DFT results

r²SCAN run on brizziite (sodium antimonate) (NaSbO3) finished: isochoric heat capacity C_V at T = 50 K = 12.5 J/(mol K), isochoric heat capacity C_V at T = 100 K = 38.0 J/(mol K), isochoric heat capacity C_V at T = 200 K = 74.0 J/(mol K), isochoric heat capacity C_V at T = 298 K = 94.0 J/(mol K), isochoric heat capacity C_V at T = 600 K = 115.0 J/(mol K), isochoric heat capacity C_V at T = 1000 K = 121.0 J/(mol K)
r²SCAN run on monoclinic Cs2AlP3O10 (P2_1/c, #14) finished: isochoric heat capacity C_V at T = 50 K = 67 J/(mol K), isochoric heat capacity C_V at T = 100 K = 122 J/(mol K), isochoric heat capacity C_V at T = 200 K = 206 J/(mol K), isochoric heat capacity C_V at T = 298 K = 262 J/(mol K), isochoric heat capacity C_V at T = 600 K = 344 J/(mol K), isochoric heat capacity C_V at T = 1000 K = 376 J/(mol K)
r2SCAN, harmonic, at constant volume run on monoclinic Lu2MgTaO5N (P2_1, #4) finished: C_v (r2SCAN, harmonic, T = 298 K) = 192 J/(mol K)
r²SCAN run on cubic TbRh3C (Pm-3m, #221) finished: ΔE_hull = 12 meV/atom, N(E_F) = 0.10 per eV per atom, bare linear specific-heat coefficient γ_b = 1.20 mJ/(mol K²), crystal density = 11.13 g/cc